DFT results

fcc Rh; HSEsol; bulk modulus: 322 GPa; vs expt.: bulk modulus 270.4 GPa (measurement temperature between 1 and 300 K)
cubic Laves phase Au₂Na; r2SCAN; bulk modulus: 84 GPa
usovite-type Cr₂CuCaBa₂F₁₄; r²SCAN+U; bulk modulus: 61 GPa
Mg2Ga3Al2 (P-1); r2SCAN; bulk modulus: 60 GPa
MnSrF₆ (P312); MACE-MPA-0 (machine-learned potential); bulk modulus: 35 GPa
SrPd4Au2 (I4/mmm); r2SCAN; bulk modulus: 124 GPa
ZnCd₂HgMg₄Sb₁₆ (P1); r²SCAN+rVV10; bulk modulus: 36 GPa
In₂Mo₆Ta₆Mg₄C₉ (C2/m); r2SCAN; bulk modulus: 161 GPa
Ga₃ZnIr₄Ca₂ (P4̄m2); r2SCAN; bulk modulus: 130 GPa
NdPd2Ge2 (I4/mmm); r2SCAN; bulk modulus: 119 GPa
SnTi₂S₅Te (P1); rVV10; bulk modulus: 34 GPa
NiY₄Se₂S (P2/m); r2SCAN; bulk modulus: 75 GPa
CoSc₄ (I4/m); r2SCAN; bulk modulus: 63 GPa
Ni₂Fe (I4₁/amd); PBEsol; bulk modulus: 220 GPa
Y₂Ba₂Ge₂O (I4/mmm); MACE-MPA-0+D3(BJ) (machine-learned potential); bulk modulus: 46 GPa
VNa₅O₅ (Pbcm); r2SCAN; bulk modulus: 51 GPa
V₂Ti₃O₁₁ (C2); r²SCAN+U; bulk modulus: 172 GPa
Y₂Ge (P6̄2m); r2SCAN; bulk modulus: 69 GPa
Mo₃NbHf₂ (R3̄m); HSE06; bulk modulus: 199 GPa